Calculated properties

Crystal  Space group  Method  Sommerfeld coefficient γ [mJ/(mol K²)]
orthorhombic PdAu2  Immm, #71  PBEsol with the coupling to phonons  2.47
cubic Li2RhGe  F-43m, #216  PBEsol with the coupling to phonons  5.66
Hf2AuSb3  P-4m2  PBEsol with the coupling to phonons  11.39
trigonal Ti2NH2  P-3m1, #164  PBEsol with the coupling to phonons  6.04
tetragonal Y2ON  I41/amd, #141  PBEsol with the coupling to phonons  3.11
tetragonal La5AcIn2  I4/mmm, #139  PBEsol with the coupling to phonons  76.04
trigonal Ni2In3  P-3m1, #164  PBEsol with the coupling to phonons  4.55
Ra3Pd2PtCd3  P-62m  PBEsol with the coupling to phonons  8.55
B2 ScZn  Pm-3m, #221  PBEsol with the coupling to phonons  5.83
LiCaLaIr3  R3m  PBEsol with the coupling to phonons  29.67
tetragonal Rh2Pd2Be3Al  P4/mmm, #123  PBEsol with the coupling to phonons  3.31
Ta2RuH  I4/mcm  PBEsol with the coupling to phonons  13.29
cubic NaAcRh4  F-43m, #216  PBEsol with the coupling to phonons  99.57
cubic Ca2HgGa  Fm-3m, #225  PBEsol with the coupling to phonons  7.39
trigonal Pd2AgH2  P-3m1, #164  PBEsol with the coupling to phonons  4.27
tetragonal LaRhSbO  P4/nmm, #129  PBEsol with the coupling to phonons  5.29